When Y2Cu3 (Cmce) is calculated with r2SCAN, the cell volume is 377.6 Å³ and the number of atoms in the cell is 20.